Mn3Rh4Sb (I4/mmm)
functional: r²SCAN
energy above hull (E_hull): 0.0 meV per atom
cohesive energy Ec: 4.78 eV per atom
DOS at the Fermi level: 0.20 per eV per atom
γ_band: 3.76 mJ/(mol K²)
crystal density: 9.87 g/cm³
formation energy E_f calculated with spin–orbit coupling (SOC): -0.525 eV per atom

BaCaV2O7 (Pnma)
functional: r²SCAN
50 K vibrational entropy: 28 J/(mol K)
100 K vibrational entropy: 79 J/(mol K)
200 K vibrational entropy: 175 J/(mol K)
298 K vibrational entropy: 250 J/(mol K)
600 K vibrational entropy: 411 J/(mol K)
1000 K vibrational entropy: 543 J/(mol K)

YHfCu (Cmcm)
functional: r²SCAN
energy above hull (E_hull): 60 meV per atom
cohesive energy Ec: 4.89 eV per atom
DOS at the Fermi level: 0.66 per eV per atom
γ_band: 4.68 mJ/(mol K²)
crystal density: 8.57 g/cm³
formation energy E_f calculated with spin–orbit coupling (SOC): -0.103 eV per atom

TlPdF3 (Pm-3m)
functional: r²SCAN
heat capacity at constant volume (50 K): 49.5 J/(mol K)
heat capacity at constant volume (100 K): 80.5 J/(mol K)
heat capacity at constant volume (200 K): 105.5 J/(mol K)
heat capacity at constant volume (298 K): 114.5 J/(mol K)
heat capacity at constant volume (600 K): 122.0 J/(mol K)
heat capacity at constant volume (1000 K): 123.5 J/(mol K)

LaAgIn2 (Cmcm)
functional: r²SCAN
energy above hull (E_hull): 1 meV per atom
cohesive energy Ec: 3.41 eV per atom
DOS at the Fermi level: 0.52 per eV per atom
γ_band: 4.88 mJ/(mol K²)
crystal density: 7.86 g/cm³

SrNiGe (P4/nmm)
functional: PBEsol+DMFT
linear specific heat coefficient γ: 7.008 mJ/(mol K²)

La2YPt2AgIn3 (Amm2)
functional: r²SCAN
energy above hull (E_hull): 16 meV per atom
cohesive energy Ec: 4.63 eV per atom
DOS at the Fermi level: 0.47 per eV per atom
γ_band: 9.99 mJ/(mol K²)
crystal density: 9.39 g/cm³
formation energy E_f calculated with spin–orbit coupling (SOC): -0.907 eV per atom

Ba8PdAu4 (R-3m)
functional: r²SCAN
energy above hull (E_hull): 21 meV per atom
cohesive energy Ec: 3.21 eV per atom
DOS at the Fermi level: 0.68 per eV per atom
γ_band: 20.8 mJ/(mol K²)
crystal density: 5.68 g/cm³
formation energy E_f calculated with spin–orbit coupling (SOC): -0.584 eV per atom

Co3Ru (I4/mmm)
functional: r²SCAN
energy above hull (E_hull): 139 meV per atom
cohesive energy Ec: 4.98 eV per atom
DOS at the Fermi level: 0.74 per eV per atom
γ_band: 6.96 mJ/(mol K²)
crystal density: 9.71 g/cm³

Al3Mo2Cu (P4/mmm)
functional: PBEsol+DMFT
linear specific heat coefficient γ: 9.954 mJ/(mol K²)

Cu2MgSiTe4 (I-42m)
functional: r2SCAN+rVV10
50 K vibrational entropy: 50.4 J/(mol K)
100 K vibrational entropy: 123.2 J/(mol K)
200 K vibrational entropy: 232.0 J/(mol K)
298 K vibrational entropy: 304.8 J/(mol K)
600 K vibrational entropy: 440.0 J/(mol K)
1000 K vibrational entropy: 540.8 J/(mol K)

W3MoSe4S4 (P-6m2)
functional: r2SCAN+rVV10
heat capacity at constant volume (50 K): 49 J/(mol K)
heat capacity at constant volume (100 K): 133 J/(mol K)
heat capacity at constant volume (200 K): 230 J/(mol K)
heat capacity at constant volume (298 K): 264 J/(mol K)
heat capacity at constant volume (600 K): 290 J/(mol K)
heat capacity at constant volume (1000 K): 296 J/(mol K)

Sr2Ca2Ru4Si3Ge (I4mm)
functional: PBEsol+DMFT
linear specific heat coefficient γ: 11.58 mJ/(mol K²)

LaPd2Sn2 (P4/nmm)
functional: r²SCAN
energy above hull (E_hull): 0.0 meV per atom
cohesive energy Ec: 4.59 eV per atom
DOS at the Fermi level: 0.53 per eV per atom
γ_band: 6.25 mJ/(mol K²)
crystal density: 8.59 g/cm³
formation energy E_f calculated with spin–orbit coupling (SOC): -0.860 eV per atom

TiAg (Pmma)
functional: PBEsol+DMFT
linear specific heat coefficient γ: 13.200 mJ/(mol K²)

(010)-oriented La5CoAu2 surface (Pbam), 12.4 Å film
functional: PBEsol+DMFT
linear specific heat coefficient γ: 14.648 mJ/(mol K²)

titanium tritelluride (TiTe3) (P2_1/m)
functional: PBEsol+DMFT
linear specific heat coefficient γ: 3.972 mJ/(mol K²)

CsAgSe (Cmcm), element: Ag
functional: r2SCAN+rVV10, harmonic, at constant volume
molar heat capacity at constant volume at 298 K (harmonic, r²SCAN): 73.2 J/(mol K)

Nb2AsP (Imm2)
functional: r²SCAN
energy above hull (E_hull): 8 meV per atom
cohesive energy Ec: 5.72 eV per atom
DOS at the Fermi level: 0.10 per eV per atom
γ_band: 0.96 mJ/(mol K²)
crystal density: 7.22 g/cm³

Sc3Ru4Ga (P4/mmm)
functional: r²SCAN
energy above hull (E_hull): 34 meV per atom
cohesive energy Ec: 5.52 eV per atom
DOS at the Fermi level: 0.89 per eV per atom
γ_band: 16.80 mJ/(mol K²)
crystal density: 8.10 g/cm³

BaPd5Ge2 (Immm)
functional: r²SCAN
energy above hull (E_hull): 21 meV per atom
cohesive energy Ec: 4.39 eV per atom
DOS at the Fermi level: 0.47 per eV per atom
γ_band: 8.88 mJ/(mol K²)
crystal density: 9.07 g/cm³

Mn3Si2 (R-3m)
functional: PBEsol+DMFT
linear specific heat coefficient γ: 49.770 mJ/(mol K²)

Ag7ScF12 (R-3)
functional: r²SCAN
50 K vibrational entropy: 116 J/(mol K)
100 K vibrational entropy: 290 J/(mol K)
200 K vibrational entropy: 550 J/(mol K)
298 K vibrational entropy: 728 J/(mol K)
600 K vibrational entropy: 1064 J/(mol K)
1000 K vibrational entropy: 1314 J/(mol K)

Sm2Mo2O7 (I41/a)
functional: r2SCAN+U
50 K vibrational entropy: 19 J/(mol K)
100 K vibrational entropy: 60 J/(mol K)
200 K vibrational entropy: 153 J/(mol K)
298 K vibrational entropy: 231 J/(mol K)
600 K vibrational entropy: 398 J/(mol K)
1000 K vibrational entropy: 532 J/(mol K)

TiNbAu (P-3m1)
functional: PBEsol+DMFT
linear specific heat coefficient γ: 7.356 mJ/(mol K²)

Li2CeBr6 (P-31m)
functional: r2SCAN+rVV10
50 K vibrational entropy: 71.1 J/(mol K)
100 K vibrational entropy: 166.5 J/(mol K)
200 K vibrational entropy: 297.9 J/(mol K)
298 K vibrational entropy: 381.6 J/(mol K)
600 K vibrational entropy: 535.5 J/(mol K)
1000 K vibrational entropy: 649.8 J/(mol K)

Rh2In2Sn (P-3m1)
functional: PBEsol+DMFT
linear specific heat coefficient γ: 5.255 mJ/(mol K²)

Hf2RuZn (P4/mmm)
functional: PBEsol+DMFT
linear specific heat coefficient γ: 3.224 mJ/(mol K²)

Y3RhPt2ZnIn2 (Amm2)
functional: r²SCAN
energy above hull (E_hull): 12 meV per atom
cohesive energy Ec: 4.93 eV per atom
DOS at the Fermi level: 0.68 per eV per atom
γ_band: 14.40 mJ/(mol K²)
crystal density: 9.36 g/cm³
formation energy E_f calculated with spin–orbit coupling (SOC): -0.987 eV per atom

Hf8C4ON3 (R-3m)
functional: r²SCAN
energy above hull (E_hull): 32 meV per atom
cohesive energy Ec: 7.81 eV per atom
DOS at the Fermi level: 0.18 per eV per atom
γ_band: 6.9 mJ/(mol K²)
crystal density: 13.18 g/cm³
formation energy E_f calculated with spin–orbit coupling (SOC): -1.643 eV per atom

(010)-oriented HfCo6Ga5 surface (Cmmm), 12.2 Å film
functional: PBEsol+DMFT
linear specific heat coefficient γ: 39.06 mJ/(mol K²)

Mg4AgZn (I422)
functional: r²SCAN
50 K vibrational entropy: 20.4 J/(mol K)
100 K vibrational entropy: 68.4 J/(mol K)
200 K vibrational entropy: 148.8 J/(mol K)
298 K vibrational entropy: 204.0 J/(mol K)
600 K vibrational entropy: 305.4 J/(mol K)
1000 K vibrational entropy: 381.0 J/(mol K)